At the DFT (LDA) level, KNaI2 [R-3m] shows a cell volume V (hexagonal axes, 12 atoms) of 419.4 Å³ and a volume per atom of 34.95 Å³.

According to DFT (r2SCAN), K3V(O2)4 [I-42m] has a cell volume V of 341.0 Å³, a number of formula units Z of 2 and a volume per atom of 14.21 Å³.

At the PET-OMAD-S (machine-learned potential) level, TiWO5 [I4mm] shows a cell volume V (Z = 2) of 243.2 Å³.

At the GAM level, Sc2FeAl4Ge2 [I4/mmm] shows a cell volume V (18 atoms) of 303.3 Å³.

At the SevenNet-l3i5 (machine-learned potential) level, Na5SrCaP3 [I-4m2] shows a cell volume V (20 atoms) of 526.3 Å³ and a volume per atom of 26.31 Å³.

At the hybrid DFT (HSE06) level, In4GaAs5 [C2] shows a cell volume V (40 atoms) of 1091 Å³.

At the DFT (r2SCAN) level, Sr16Al24O49Se3 [F-43m] shows a cell volume V (368 atoms) of 6359 Å³.

According to DFT (r2SCAN), Cs2AgPCl6 [Fm-3m] has a cell volume V (40 atoms) of 1092 Å³ and a volume per atom of 27.31 Å³.

At the DFT (r2SCAN) level, Fe3Pt7 [C2/m] shows a cell volume V of 583.2 Å³ and a number of atoms in the cell of 40.

According to DFT (PBE), TaNbAl4 [P2] has a cell volume V of 303.8 Å³, a number of formula units Z of 3 and a volume per atom of 16.88 Å³.

At the PET-OMAD-S (machine-learned potential) level, Cd3Hg5Be2S2Te8 [Pm] shows a cell volume V of 599.3 Å³ and a number of formula units Z of 1.

At the DFT (PBE) level, YScAl2O6 [C2/c] shows a cell volume V (40 atoms) of 479.2 Å³.

According to hybrid DFT (HSE06), MgPd3Ag2 [P-3m1] has a cell volume V (6 atoms) of 96.63 Å³.

At the DFT (r2SCAN) level, TiAgIn [C2/m] shows a cell volume V (12 atoms) of 225.0 Å³.

According to DFT (r2SCAN), Ni3Co2Se8 [C2/m] has a cell volume V of 460.5 Å³, a number of formula units Z of 2 and a volume per atom of 17.71 Å³.

At the r²SCAN+rVV10 level, KLuPo2 [P63/mmc] shows a cell volume V (Z = 2) of 290.2 Å³ and a volume per atom of 36.27 Å³.

According to CHGNet 0.3.0 (machine-learned potential), SiO2 [Cc] has a cell volume V of 382.5 Å³, a number of atoms in the cell of 24 and a volume per atom of 15.94 Å³.

At the PET-MAD-S 1.6 (machine-learned potential) level, SnSi5C4Ge2 [P3m1] shows a cell volume V of 171.4 Å³ and a number of formula units Z of 1.

At the DFT (r2SCAN) level, GaMoO3 [R-3] shows a cell volume V (hexagonal axes, Z = 6) of 314.1 Å³.

According to DFT (PBEsol), In2GaAlSe6 [R3] has a cell volume V (hexagonal axes) of 690.3 Å³ and a number of formula units Z of 3.

According to DFT (r2SCAN), CaLa2Pd2 [P4/mbm] has a cell volume V of 271.0 Å³, a number of formula units Z of 2 and a volume per atom of 27.10 Å³.

According to TM, L12 Ni3Ge [Pm-3m] has a cell volume V of 43.74 Å³ and a number of formula units Z of 1.

According to DFT (r2SCAN), MgI2O8 [C2/c] has a cell volume V (44 atoms) of 545.6 Å³.

At the DFT (PBEsol) level, ZrGeSi [Cmcm] shows a cell volume V (Z = 4) of 204.8 Å³.

According to DFT (LDA), KAuC2 [P4/mmm] has a cell volume V (4 atoms) of 86.26 Å³ and a volume per atom of 21.57 Å³.

At the optB88-vdW level, UFe2Si2 [I4/mmm] (remark: doubtful: the cell isn't fully relaxed) shows a cell volume V (Z = 2) of 144.5 Å³.

According to DFT (r2SCAN), SrMg2Si2 [P-3m1] has a cell volume V (Z = 1) of 130.7 Å³.

According to PBEsol+D3(BJ), Se [R-3] has a cell volume V (hexagonal axes) of 405.9 Å³ and a number of atoms in the cell of 18.

At the DFT (LDA) level, CrPt5P [P4/mmm] shows a cell volume V (Z = 1) of 101.2 Å³.

At the DFT (r2SCAN) level, PNH3Cl3 [Cm] shows a cell volume V of 303.7 Å³, a number of atoms in the cell of 16 and a volume per atom of 18.98 Å³.

According to DFT (r2SCAN), Ba4CeIr2O12 [R-3m] has a cell volume V (hexagonal axes) of 844.2 Å³, a number of atoms in the cell of 57 and a volume per atom of 14.81 Å³.

At the WC level, Mg8S5Se3 [P3m1] shows a cell volume V of 390.6 Å³ and a number of formula units Z of 1.